Calculated properties

stannite-type HgCu2GeS4, La(Hg) defect, in the growth that favours it most
functional: r2SCAN with HSE06 band edges
E_f(q = +1, E_F = E_VBM): 0.94 eV
E_f(q = 0, E_F = E_VBM): 2.02 eV
E_f(q = -1, E_F = E_VBM): 3.70 eV

HgBaSe2 (Pmc2_1), V(Hg) defect, site 2b at 0.5 0.14 0.51, in the growth that favours it most
functional: r2SCAN+rVV10 with HSE06 band edges
E_f(q = +4, E_F = E_VBM): 0.21 eV
E_f(q = +2, E_F = E_VBM): 0.34 eV
E_f(q = +1, E_F = E_VBM): 1.25 eV
E_f(q = 0, E_F = E_VBM): 1.41 eV
E_f(q = -1, E_F = E_VBM): 1.91 eV
E_f(q = -2, E_F = E_VBM): 2.69 eV

Mg4Sb2O9 (P-3c1), H(i) defect, in the growth that favours it most
functional: r2SCAN with HSE06 band edges
remark: further charges may be stable
E_f(q = +1, E_F = E_VBM): -2.03 eV
E_f(q = -1, E_F = E_VBM): 6.62 eV

hexagonal perovskite NiBaO3, V(O) defect, in the growth that favours it most
functional: r2SCAN with HSE06 band edges
E_f(q = +2, E_F = E_VBM): -2.31 eV
E_f(q = +1, E_F = E_VBM): -1.22 eV
E_f(q = 0, E_F = E_VBM): 0.58 eV
E_f(q = -1, E_F = E_VBM): 3.04 eV

Bi2GeO5 (Cmc21), Ge on Bi's site, in the growth that favours it most
functional: r2SCAN with HSE06 band edges
E_f(q = +3, E_F = E_VBM): -1.46 eV
E_f(q = 0, E_F = E_VBM): 2.79 eV
E_f(q = -1, E_F = E_VBM): 4.78 eV

Sc2CaS4 (Pnma), V(Sc) defect, site 4c at 0.06 0.25 0.39, in the growth that favours it most
functional: r2SCAN with HSE06 band edges
remark: further charges may be stable
E_f(q = +1, E_F = E_VBM): 1.96 eV
E_f(q = 0, E_F = E_VBM): 3.13 eV
E_f(q = -1, E_F = E_VBM): 3.19 eV
E_f(q = -3, E_F = E_VBM): 5.11 eV

orthorhombic CoYO3, N(O) defect, site 8d at 0.2 0.55 0.69, in equilibrium with the phases into which the crystal would decompose
functional: r2SCAN with HSE06 band edges
E_f(q = 0, E_F = E_VBM): 3.94 eV
E_f(q = -1, E_F = E_VBM): 6.57 eV

Cu2BaGeS4 (P3_121), N(S) defect, site 6c at 0.09 0.76 0.5, in the growth that favours it most
functional: r2SCAN with HSE06 band edges
E_f(q = +1, E_F = E_VBM): 3.78 eV
E_f(q = 0, E_F = E_VBM): 2.79 eV
E_f(q = -1, E_F = E_VBM): 3.64 eV

beta-Cu4BaS3, Co(Cu) defect, site 8f at 0 0.5 0.13, in the growth that favours it most
functional: r2SCAN with HSE06 band edges
remark: The perfect crystal gains by a distortion that a defect or a carrier set off in another calculation, so it is probably unstable at 0 K, and these numbers are for the undistorted form
E_f(q = +1, E_F = E_VBM): 0.19 eV
E_f(q = 0, E_F = E_VBM): 0.66 eV
E_f(q = -1, E_F = E_VBM): 2.23 eV

rock salt CdS, Cd(i) defect, in the growth that favours it most
functional: r2SCAN with HSE06 band edges
remark: further charges may be stable
E_f(q = +2, E_F = E_VBM): -0.72 eV
E_f(q = +1, E_F = E_VBM): 0.50 eV
E_f(q = 0, E_F = E_VBM): 1.74 eV

SiS2-type BeI2, Te(I) defect, in equilibrium with the phases into which the crystal would decompose
functional: r2SCAN+rVV10 with HSE06 band edges
E_f(q = +1, E_F = E_VBM): 0.77 eV
E_f(q = 0, E_F = E_VBM): 1.50 eV
E_f(q = -1, E_F = E_VBM): 3.67 eV

wurtzite BeO (P6_3mc), O(i) defect, in the growth that favours it most
functional: r2SCAN with HSE06 band edges
remark: further charges may be stable
E_f(q = +1, E_F = E_VBM): 3.64 eV
E_f(q = 0, E_F = E_VBM): 4.98 eV
E_f(q = -1, E_F = E_VBM): 10.72 eV
E_f(q = -2, E_F = E_VBM): 16.34 eV

Mo3Al2O12 (Pbcn), O(i) defect, in the growth that favours it most
functional: r2SCAN with HSE06 band edges
E_f(q = +2, E_F = E_VBM): 2.12 eV
E_f(q = +1, E_F = E_VBM): 1.34 eV
E_f(q = 0, E_F = E_VBM): 2.54 eV
E_f(q = -1, E_F = E_VBM): 5.80 eV
E_f(q = -2, E_F = E_VBM): 9.29 eV

high-temperature YB3H12, Ca(Y) defect, in equilibrium with the phases into which the crystal would decompose
functional: r2SCAN with HSE06 band edges
E_f(q = +1, E_F = E_VBM): 1.06 eV
E_f(q = -1, E_F = E_VBM): 6.62 eV

PtMgSr3O6 (R-3c), Li(Mg) defect, in the growth that favours it most
functional: r2SCAN with HSE06 band edges
remark: further charges may be stable
E_f(q = -1, E_F = E_VBM): 1.25 eV

RhZnF5 (C2/c), In(Zn) defect, in the growth that favours it most
functional: r2SCAN with HSE06 band edges
remark: further charges may be stable
E_f(q = +1, E_F = E_VBM): -1.46 eV
E_f(q = 0, E_F = E_VBM): 0.53 eV